Calculated properties

We ran DFT-r2SCAN on Cu5 Ge1 Pt6 (Cmmm) and found that its energy above hull is 0.0 meV/atom, its cohesive energy is 5.04 eV/atom, its states at Fermi level is 0.36 per eV per atom, its unenhanced Sommerfeld coefficient is 10.2 mJ/(mol K²), its density is 15.85 g/cm³ and its formation energy with spin-orbit coupling is -0.229 eV/atom.
When AgAu8Zn6 (R-3) is calculated with DFT-r2SCAN, the energy above hull is 52 meV/atom, the cohesive energy is 2.76 eV/atom, the states at Fermi level is 0.27 per eV per atom, the unenhanced Sommerfeld coefficient is 9.6 mJ/(mol K²), the density is 13.32 g/cm³ and the formation energy with spin-orbit coupling is -0.155 eV/atom.
We ran DFT-r2SCAN on Cu1 In1 Pt1 Rh1 (F-43m) and found that its energy above hull is 25 meV/atom, its cohesive energy is 4.69 eV/atom, its states at Fermi level is 0.25 per eV per atom, its unenhanced Sommerfeld coefficient is 2.36 mJ/(mol K²), its density is 13.18 g/cm³ and its formation energy with spin-orbit coupling is -0.325 eV/atom.
We ran r2SCAN+U on NiSeO2 (Pm) and found that its energy above hull is 328 meV/atom, its states at Fermi level is 0.10 per eV per atom, its unenhanced Sommerfeld coefficient is 0.96 mJ/(mol K²) and its density is 5.27 g/cm³.
When Ga1 In2 Zn2 (P4/mbm) is calculated with DFT-r2SCAN, the energy above hull is 113 meV/atom, the cohesive energy is 2.01 eV/atom, the states at Fermi level is 0.39 per eV per atom, the unenhanced Sommerfeld coefficient is 4.55 mJ/(mol K²) and the density is 7.06 g/cm³.
We ran DFT-r2SCAN on Fe1 Nd1 Si1 (P4/nmm) and found that its energy above hull is 67 meV/atom, its states at Fermi level is 0.68 per eV per atom, its unenhanced Sommerfeld coefficient is 4.80 mJ/(mol K²), its density is 6.42 g/cm³ and its net moment without 4f moments is 0.00 μB per formula unit.
We ran r2SCAN+rVV10 on Ir1 O3 Tl1 (R-3) and found that its energy above hull is 127 meV/atom, its cohesive energy is 4.53 eV/atom, its states at Fermi level is 0.26 per eV per atom, its unenhanced Sommerfeld coefficient is 3.00 mJ/(mol K²), its density is 9.56 g/cm³ and its formation energy with spin-orbit coupling is -0.840 eV/atom.
We ran DFT-r2SCAN on Ag2 As1 S3 (Imm2) and found that its energy above hull is 38 meV/atom, its cohesive energy is 3.03 eV/atom, its states at Fermi level is 0.25 per eV per atom, its unenhanced Sommerfeld coefficient is 3.60 mJ/(mol K²) and its density is 4.73 g/cm³.
We ran DFT-r2SCAN on Ge1 Pd1 Sr1 (P-6m2) and found that its energy above hull is 65 meV/atom, its cohesive energy is 3.99 eV/atom, its states at Fermi level is 0.71 per eV per atom, its unenhanced Sommerfeld coefficient is 5.01 mJ/(mol K²) and its density is 6.09 g/cm³.
We ran DFT-r2SCAN on Cr4 Ga1 N3 (Cmcm) and found that its energy above hull is 17 meV/atom, its cohesive energy is 4.56 eV/atom, its states at Fermi level is 0.26 per eV per atom, its unenhanced Sommerfeld coefficient is 4.88 mJ/(mol K²) and its density is 6.44 g/cm³.
We ran DFT-r2SCAN on Mn2Al13 (P-1) and found that its energy above hull is 62 meV/atom, its cohesive energy is 3.61 eV/atom, its states at Fermi level is 0.37 per eV per atom, its unenhanced Sommerfeld coefficient is 13.1 mJ/(mol K²) and its density is 3.27 g/cm³.
When Au1 Ga2 Sc3 (P4/mmm) is calculated with DFT-r2SCAN, the energy above hull is 36 meV/atom, the cohesive energy is 4.24 eV/atom, the states at Fermi level is 0.57 per eV per atom, the unenhanced Sommerfeld coefficient is 8.04 mJ/(mol K²), the density is 6.88 g/cm³ and the formation energy with spin-orbit coupling is -0.719 eV/atom.
When Al4 Ga5 (I4/mmm) is calculated with DFT-r2SCAN, the energy above hull is 105 meV/atom, the cohesive energy is 3.07 eV/atom, the states at Fermi level is 0.38 per eV per atom, the unenhanced Sommerfeld coefficient is 8.10 mJ/(mol K²) and the density is 5.04 g/cm³.
When Cd2 Li3 O6 Pt1 (C2/m) is calculated with DFT-r2SCAN, the energy above hull is 42 meV/atom, the cohesive energy is 3.85 eV/atom, the states at Fermi level is 0.35 per eV per atom, the unenhanced Sommerfeld coefficient is 10.1 mJ/(mol K²), the density is 6.78 g/cm³ and the formation energy with spin-orbit coupling is -1.391 eV/atom.
We ran DFT-r2SCAN on Cu2 In5 La4 (P2/m) and found that its energy above hull is 108 meV/atom, its cohesive energy is 3.68 eV/atom, its states at Fermi level is 0.82 per eV per atom, its unenhanced Sommerfeld coefficient is 21.2 mJ/(mol K²) and its density is 6.98 g/cm³.
We ran DFT-r2SCAN on Ga1 Ni4 Y1 (P-6m2) and found that its energy above hull is 42 meV/atom, its cohesive energy is 4.69 eV/atom, its states at Fermi level is 0.64 per eV per atom, its unenhanced Sommerfeld coefficient is 9.12 mJ/(mol K²) and its density is 7.85 g/cm³.